Mg2ZrNi4Ge in #123 was studied in PBEsol, where its unit cell volume (8 atoms) equals 109.7 Å³.

Within PBEsol, HfPS in P4/nmm is found to have a unit cell volume of 96.46 Å³, a number of atoms in the cell of 6 and a volume per atom of 16.08 Å³.

Within r2SCAN, TiFe in Pm-3m is found to have a volume of the conventional unit cell (2 atoms) of 25.35 Å³.

Within r2SCAN+rVV10, Rb2KBi in #194 is found to have a cell volume V of 382.7 Å³ and a number of formula units Z of 2.

Within r2SCAN, LiCaCl3 in #161 is found to have a cell volume V (hexagonal axes, Z = 6) of 696.4 Å³.

Within LDA, nickel selenide in #131 is found to have a conventional cell volume of 70.72 Å³ and a number of atoms in the cell of 4.

Within HSE06, HfSnO4 in #65 is found to have a unit-cell volume of 147.8 Å³ and a number of atoms in the cell of 12.

Li2LaGa in #225 was studied in PBE, where its unit-cell volume equals 327.5 Å³ and its number of formula units Z equals 4.